## BaCdSb$_2$ [I4/mmm]
r2SCAN+rVV10 results
density of states at the Fermi level: 0.15 per eV per atom